DFT results

crystal & space group & functional & result \\
\hline
CuTa$_2$CS$_2$ & P3m1, #156 & TPSS & conventional cell volume 88.18 Å³; number of atoms in the cell 6 \\
Ga$_7$NP$_6$ & I$\bar{4}$m2, #119 & GFN1-xTB (tight binding) & conventional cell volume 589.4 Å³; number of formula units Z 2 \\